Computed values

Q: What does r²SCAN give for trinickel boride (I-4, tetragonal)?
A: The states at the Fermi level is 0.67 per eV per atom.

Q: What does r²SCAN give for Ba2Pd6ZnAs (C2/m) (remark: metallic, and in good metals electrons carry most of the heat)?
A: The bulk over shear modulus is 3.09, the longitudinal sound speed is 3.69 km/s, the transverse sound speed is 1.75 km/s, the mean sound speed is 1.97 km/s, the Debye temperature is 210 K and the minimum lattice thermal conductivity is 0.51 W/(m K).

Q: What does r²SCAN give for TiTa2Rh (P4mm, tetragonal)?
A: The volume is 16.4 Å³/atom.

Q: What does r2SCAN+rVV10 with HSE06 band edges give for single-layer SnS2/Cu(100) (remark: the sheet didn't stay whole; this method failed a lab check: a barrier's change between two contacts, against spectra)?
A: The electron barrier is 0.757 eV and the hole barrier is 1.71 eV.